Calculated properties

DFT (r2SCAN) run on CoWP (Pnma) finished: unit-cell volume (Z = 4) = 143.5 Å³, volume per atom = 11.96 Å³
DFT-PBE run on cubic CsSrF3 (cesium strontium fluoride) (Pm-3m) finished: volume of the conventional unit cell (5 atoms) = 111.6 Å³, volume per atom = 22.32 Å³